Computed values

* aluminium phosphate in P2_1, -1.2% biaxial strain in the (001) plane: hybrid DFT (HSE06) longest Al bond length in the first coordination shell 1.737 Å, perpendicular strain ε⊥ along the (001) normal 0.391 %